With rev-vdW-DF2, we obtain for CsBi(CO3)2 [P21] a unit cell volume (20 atoms) of 319.0 Å³ and a volume per atom of 15.95 Å³.
With PET-OMat-S (machine-learned potential), we obtain for InGa2N2Sb [Imm2] a cell volume V (Z = 2) of 213.0 Å³.
Calculations on IrCu3Al6 [P3m1, No. 156] with DFT-r2SCAN yield a cell volume V (10 atoms) of 149.2 Å³.
With DFT-HSE06, we obtain for SrPtSn3 [Fmm2, No. 42] a unit-cell volume (20 atoms) of 523.0 Å³.
Calculations on CuBe [P213, No. 198] with DFT-r2SCAN yield a volume of the unit cell of 78.24 Å³, a number of atoms in the cell of 8 and a volume per atom of 9.780 Å³.
Calculations on Cr2NF [R-3m, No. 166] with MACE-MPA-0 (machine-learned potential) yield a unit-cell volume (hexagonal axes) of 176.7 Å³, a number of formula units Z of 3 and a volume per atom of 14.73 Å³.
Calculations on Zr2AsSe [R3m, No. 160] with DFT-r2SCAN yield a cell volume V (hexagonal axes) of 245.4 Å³ and a number of formula units Z of 3.
With DFT (LDA), we obtain for C34H24S2 [C2/c, No. 15] a unit cell volume of 2197 Å³ and a number of formula units Z of 4.
With rev-vdW-DF2, we obtain for ordered GeI0.5Cl3.5 [R3, No. 146] a unit cell volume (hexagonal axes, 30 atoms) of 988.5 Å³ and a volume per atom of 32.95 Å³.
With DFT-r2SCAN, we obtain for Hf2SnO6 [P21/c, No. 14] a unit cell volume (36 atoms) of 419.8 Å³.
Calculations on Li2IrC [P6/mmm, No. 191] with r2SCAN+rVV10 yield a unit cell volume of 48.84 Å³ and a number of formula units Z of 1.
Calculations on SrLi2O2 [I41/amd, No. 141] with vdW-DF2 yield a unit-cell volume of 288.3 Å³, a number of formula units Z of 4 and a volume per atom of 14.41 Å³.